Computed values

We ran HSE06 hybrid DFT on CaSn3Se4 (space group Pm-3m) and found that its conventional cell volume (Z = 1) is 215.9 Å³.
We ran r2SCAN meta-GGA on tetragonal CaLiPd (space group P4/nmm) and found that its unit-cell volume is 125.5 Å³, its number of formula units Z is 2 and its volume per atom is 20.91 Å³.
We ran r2SCAN meta-GGA on B1 BaS and found that its cell volume is 265.2 Å³, its number of formula units Z is 4 and its volume per atom is 33.15 Å³.
We ran GFN1-xTB (tight binding) on cubic AsGa4P3 (space group P-43m) and found that its unit cell volume is 182.6 Å³ and its number of formula units Z is 1.